orthorhombic SiTiC in Cmmm, No. 65
functional: PET-MAD-S 1.6 (machine-learned potential)
cell volume: 140.2 Å³
number of formula units Z: 4

orthorhombic Bi2WO6 in Aea2, No. 41
functional: PET-OMat-S (machine-learned potential)
unit-cell volume: 518.8 Å³
number of atoms in the cell: 36

TaW4Mo4 in I4/mmm
functional: HSE06
unit cell volume (Z = 2): 285.1 Å³

trigonal La2O2Se in P-3m1, No. 164
functional: vdW-DF-cx
volume of the conventional unit cell (5 atoms): 101.3 Å³